DFT-PBEsol run on Ir5Si3 (iridium silicide) in No. 65 finished: volume of the unit cell = 213.7 Å³, number of atoms in the cell = 16
DFT (r2SCAN) run on Cr6C5 (chromium carbide) in No. 12 finished: unit-cell volume (Z = 2) = 203.2 Å³
hybrid DFT (HSE06) run on Nb4VCrC2N4 in No. 8 finished: unit-cell volume (Z = 2) = 240.9 Å³
DFT (r2SCAN) run on Ta6Co7 mu phase finished: unit-cell volume (hexagonal axes, 39 atoms) = 525.3 Å³, volume per atom = 13.47 Å³
MACE-MPA-0 (machine-learned potential) run on VCr3B3C in No. 38 finished: cell volume V (16 atoms) = 130.9 Å³
CHGNet 0.3.0 (machine-learned potential) run on Sr3FeMoO7 in I4mm finished: volume of the unit cell (Z = 2) = 334.1 Å³, volume per atom = 13.92 Å³
SevenNet-l3i5 (machine-learned potential) run on intermetallic Rh2Co3Ru in No. 2 (remark: doubtful: it relaxed to a cell whose proportions differ from the given one's by over 8%) finished: conventional cell volume = 75.34 Å³, number of formula units Z = 1
DFT (r2SCAN) run on Li2WSe4 (lithium tungsten selenide) in No. 121 finished: unit cell volume (14 atoms) = 406.4 Å³
PET-MAD-S 1.6 (machine-learned potential) run on LiNbO2 in P63/mmc finished: volume of the conventional unit cell (8 atoms) = 76.48 Å³
DFT (r2SCAN) run on intermetallic Ta4Nb3Pt in No. 123 finished: unit cell volume (Z = 1) = 140.3 Å³, volume per atom = 17.54 Å³
DFT (r2SCAN) run on Lu2PaS4 (lutetium protactinium sulfide) in No. 10 finished: unit cell volume (Z = 1) = 160.3 Å³
DFT (r2SCAN) run on NiIn2 in Fm-3m finished: unit cell volume (12 atoms) = 234.3 Å³
r2SCANh run on EuCd2P2 (europium cadmium phosphide) in No. 164 finished: unit cell volume = 116.4 Å³, number of atoms in the cell = 5
r2SCAN+U run on MgFeVMo3O14 in No. 4 finished: volume of the conventional unit cell = 589.6 Å³, number of formula units Z = 2
DFT-PBEsol run on intermetallic Ru4Al3Sn in No. 229 finished: conventional cell volume (16 atoms) = 223.7 Å³
rev-vdW-DF2 run on TaS2 (tantalum sulfide) in No. 205 finished: cell volume = 222.1 Å³, number of atoms in the cell = 12, volume per atom = 18.51 Å³
DFT (r2SCAN) run on Zr2VO5(PO4) in No. 39 finished: cell volume (52 atoms) = 727.0 Å³
DFT (r2SCAN) run on CsTiI3 (cesium titanium iodide) in No. 194 finished: unit-cell volume (10 atoms) = 409.2 Å³, volume per atom = 40.92 Å³
DFT (r2SCAN) run on SrGaInS4 (strontium gallium indium sulfide) in No. 125 finished: unit-cell volume (Z = 2) = 348.0 Å³
DFT (r2SCAN) run on CePa3N4 (cerium protactinium nitride) in No. 65 finished: cell volume V = 244.8 Å³, number of atoms in the cell = 16, volume per atom = 15.30 Å³
DFT (r2SCAN) run on intermetallic Ba2InAl in No. 38 finished: unit cell volume (16 atoms) = 622.9 Å³, volume per atom = 38.93 Å³
DFT-PBEsol run on InGaN2 (indium gallium nitride) in No. 160 finished: unit-cell volume (hexagonal axes) = 160.9 Å³, number of formula units Z = 3
hybrid DFT (HSE06) run on LiBaAgVSe4 in No. 82 finished: cell volume = 421.7 Å³, number of formula units Z = 2
DFT (r2SCAN) run on CaCrF4 (calcium chromium fluoride) in No. 140 finished: conventional cell volume (24 atoms) = 310.8 Å³
DFT (r2SCAN) run on Pb5ZnS6 (lead zinc sulfide) in No. 164 finished: volume of the conventional unit cell (12 atoms) = 296.7 Å³, volume per atom = 24.73 Å³
DFT-PBEsol run on Fe2PtPd3Ni2 in Pmm2 finished: cell volume (8 atoms) = 103.9 Å³, volume per atom = 12.98 Å³
DFT (r2SCAN) run on Ag2BiCuAl4O12 in Immm finished: conventional cell volume = 386.4 Å³, number of atoms in the cell = 40, volume per atom = 9.660 Å³
PET-OMat-S (machine-learned potential) run on GaRu3C (gallium ruthenium carbide) in No. 221 finished: volume of the conventional unit cell (5 atoms) = 64.91 Å³
DFT (r2SCAN) run on V2IrB2 (vanadium iridium boride) in No. 71 finished: unit-cell volume (Z = 2) = 103.9 Å³
DFT (r2SCAN) run on SrMgSe2 in R-3m finished: volume of the unit cell (hexagonal axes, Z = 3) = 304.6 Å³
DFT (r2SCAN) run on SrAl2SiO6 in Cmcm finished: unit cell volume = 467.2 Å³, number of formula units Z = 4, volume per atom = 11.68 Å³
HSEsol run on intermetallic CuCo2Ni2 in No. 12 (remark: doubtful: the cell isn't fully relaxed) finished: volume of the unit cell = 110.8 Å³, number of atoms in the cell = 10